First-principles data

Calculations on C10H12N2O8Se2 (P-1) (on the lattice of C10H12N2O8S2) with MS2 yield a theoretical smallest direct gap of 4.073 eV.
Calculations on rhombohedral perovskite KNbO₃ with hybrid DFT (HSE06) yield a theoretical smallest direct gap of 4.884 eV.